{"compound": "Hf1 Mn1 Rh1 Ru1", "space_group": "F-43m", "method": "r2SCAN", "sizes of spin moments (with spin-orbit coupling, Mn) [μB]": 3.96}
{"compound": "Fe1 O4 Ta1", "space_group": "P2₁/c", "method": "r²SCAN+U", "largest atomic moment [μB]": 4.02, "magnetisation [T]": 0.00, "lead of parallel spins over the best other order [meV per magnetic atom]": -92, "measured": "Fe1 O4 Ta1 (P42/mnm): ordered moment = 2.96 μB (for Fe, 77 K)"}
{"compound": "Al3 Ir2 Mg3 Rh1", "space_group": "P-62m", "method": "PBEsol", "lowest optical phonon at the zone centre (negative if imaginary) [cm⁻¹]": 77.80, "resistivity from phonons at 300 K (in the basal plane) [μΩ cm]": 13.01, "resistivity from phonons at 300 K (along c) [μΩ cm]": 33.59, "electron-phonon coupling constant λ": 0.387, "electrons' mean free path at 300 K [nm]": 8.258}
{"compound": "O8 Pb2 Zr3", "space_group": "C2/m", "method": "r2SCAN", "calculated band gap [eV]": 3.62}
{"compound": "AcP2O6Cl", "space_group": "C2/c", "method": "r²SCAN + SOC", "valence spin splitting [meV]": 0.00, "valence spin splitting coefficient α [eV Å]": 0.00, "conduction spin splitting [meV]": 0.00, "conduction spin splitting coefficient α [eV Å]": 0.00}
{"compound": "MgPdPtAu", "space_group": "Pmmm", "method": "r2SCAN", "states at Fermi level with spin-orbit coupling [per eV per atom]": 0.54}
{"compound": "Ga2 Mn1 S2 Se2", "space_group": "C2", "method": "r2SCAN", "net magnetic moment [μB/atom]": 0.00}
{"compound": "Fe4 Si6 Sr1", "space_group": "I-42m", "method": "r2SCAN", "largest spin moment within a sphere [μB]": 1.18, "best other order less best altermagnet [meV per magnetic atom]": -33}
{"compound": "Al1 Cl6 In1 Pb1", "space_group": "P312", "method": "r²SCAN+rVV10", "distance to the next valence band [eV]": 0.85}
{"compound": "CsHg3Br7", "space_group": "C2/m", "method": "r²SCAN+rVV10", "mean electron effective mass [m_e]": 0.42}
{"compound": "ilmenite-type ZnTiO₃", "space_group": "R-3", "system": "Co incorporated on the Zn sublattice, 1 in 8", "method": "PBEsol", "substitution energy [eV]": 1.76}
{"compound": "Bi3AsS6", "space_group": "Cmc21", "system": "holes", "method": "r²SCAN + SOC", "remark": "The undoped crystal's own electrons and holes change the coefficient by 10 μV/K or more up to 10¹⁸ per cm³ at 900 K, and the second set's often at heavier doping and lower temperature too. Those values hang on the gap, and on giving electrons and holes the same relaxation time. r2SCAN usually makes a gap too narrow. HSE06 gives these bands a gap of 1.38 eV", "highest power factor over relaxation time (300 K) [×10¹⁰ W/(m K² s)]": 20, "highest power factor over relaxation time (600 K) [×10¹⁰ W/(m K² s)]": 28, "highest power factor over relaxation time (900 K) [×10¹⁰ W/(m K² s)]": 31}
{"compound": "Mn1 O4 Rb1 V1", "space_group": "P6₃", "method": "r²SCAN+U", "nearest neighbours (V–O) [Å]": 1.69, "nearest neighbours (Mn–O) [Å]": 2.00, "nearest neighbours (Rb–O) [Å]": 2.86}
{"compound": "Ge3 Nb2 Zr2", "space_group": "C2/m", "method": "HISS+SOC", "density of states within about 0.2 eV of the Fermi level [states/eV per atom]": 0.327}
{"compound": "Ca6 Hf1 O8", "space_group": "Fm-3m", "method": "r2SCAN", "highest mode slope [cm-1/GPa]": 2.7, "highest mode Gruneisen parameter": 0.48, "least Gruneisen parameter of modes from 50 cm-1": 0.48, "bulk modulus [GPa]": 109}
{"compound": "LiNbO3-type LiTaO₃", "method": "MACE-MPA-0 (machine-learned potential)", "formation energy [eV/atom]": -2.88, "measured": "formation enthalpy = -1419.2 kJ/mol (hexagonal, 298 K)"}
{"compound": "Li2O2", "space_group": "P-6m2", "method": "r²SCAN shifted to the HSE06 gap", "onset of direct absorption at 1 per μm [eV]": 4.60, "calculated onset above band gap [eV]": 0.68, "onset of direct absorption at 10 per μm [eV]": 8.43, "direct absorption at 589 nm [per μm]": 0.00, "efficiency of an ideal solar cell 0.5 μm thick by direct absorption [%]": 0.0}
{"compound": "La2 Pd2 Rh1 Sn3 Y1", "space_group": "Amm2", "method": "r2SCAN", "interband ε2 (0.5 eV)": 20, "interband ε2 (0.75 eV)": 12, "interband ε2 (1 eV)": 19, "interband ε2 (1.25 eV)": 23, "interband ε2 (1.5 eV)": 26, "interband ε2 (2 eV)": 19}
{"compound": "Ca2 In1 Pd1", "space_group": "P4/mmm", "method": "r2SCAN", "volume [Å³/atom]": 24.8}
{"compound": "Cs1 F4 Li1 Na2", "space_group": "Cmcm", "method": "r²SCAN + SOC", "valence spin splitting [meV]": 0.00, "valence spin splitting coefficient α [eV Å]": 0.00, "conduction spin splitting [meV]": 0.00, "conduction spin splitting coefficient α [eV Å]": 0.00}
{"compound": "CaSc3Zn4", "space_group": "P4/mmm", "method": "r2SCAN", "colour CIELAB (L*)": 75, "colour CIELAB (a*)": 1, "colour CIELAB (b*)": 2, "colour CIELAB (C*)": 2}
{"compound": "Mg(10-10)/Nb₃Ge(100) junction, fit 2", "method": "r²SCAN+rVV10", "work of separation [J/m²]": 2.58, "shortest distance across [Å]": 2.56, "contact potential [eV]": -0.322}
{"compound": "Li2 Mg1 Se4 Si1", "space_group": "I-42m", "method": "r2SCAN", "formation energy [eV/atom]": -1.12}
{"compound": "Al5 Ge1 Ru6", "space_group": "Cmmm", "method": "r²SCAN+rVV10", "elongation of the equilibrium shape": 1, "flatness of the equilibrium shape": 1.017, "mean surface energy of the equilibrium shape [J/m²]": 2.71, "formation energy of a 5 nm particle [eV per atom]": -0.373, "sphericity of the equilibrium shape": 0.95}
{"compound": "MgFe2NbO6", "space_group": "P1", "method": "r²SCAN+U", "shear modulus [GPa]": 73.1, "Young's modulus [GPa]": 192, "Poisson ratio": 0.31, "density [g/cm³]": 4.99, "hydrostatic bulk modulus [GPa]": 165, "universal anisotropy index": 0.20}
{"compound": "Au1 Mo1 V1", "space_group": "C2/m", "method": "r2SCAN", "states at the Fermi level [per eV per atom]": 0.53}
{"compound": "As1 Co1 K1 O4", "space_group": "R-3", "method": "r²SCAN+U", "calculated least direct gap [eV]": 3.01}
{"compound": "Nd3FeGaSe7", "space_group": "P63", "method": "r2SCAN", "mean Bader charge (Nd) [e]": 1.90, "mean Bader charge (Fe) [e]": 0.96, "mean Bader charge (Ga) [e]": 1.09, "mean Bader charge (Se) [e]": -1.11}
{"compound": "GaN/a-YO₀.₉₁N₀.₃₉ interface", "method": "r2SCAN", "remark": "a learned potential made the glass", "insulator density [g/cm³]": 4.78, "insulator's optical permittivity": 4.55}
{"compound": "Cd1 Hg1 S2", "space_group": "Pmn2₁", "system": "N incorporated on the S sublattice, site 2a at 0 0.42 0.12", "method": "HSE06", "transition level above valence band (+3/+2) [eV]": 0.23, "transition level below conduction band (+3/+2) [eV]": 1.01}
{"compound": "Cu1 Mg1 O2", "space_group": "I4₁/amd", "system": "at 300 K", "method": "r2SCAN", "lattice thermal conductivity [W/(m K)]": 20, "isotopically pure lattice thermal conductivity [W/(m K)]": 21, "lattice thermal conductivity in 100 nm grains [W/(m K)]": 9.8, "lattice thermal diffusivity [mm²/s]": 6.0, "isochoric heat capacity [MJ/(m³ K)]": 3.43, "heat capacity weighted anharmonic linewidth percent of frequency": 2.2}
{"compound": "Cu1 F12 K6", "space_group": "R-3", "method": "r2SCAN", "energy above hull [meV/atom]": 47, "cohesive energy [eV/atom]": 3.30, "density [g/cm³]": 2.55}